Computed values

Cd2GeSe4 (Fmm2)
functional: PBEsol
remark: doubtful: it relaxed to a cell whose proportions differ from the given one's by over 8%
energy relative to the I-4 ordering: 10.82 meV per atom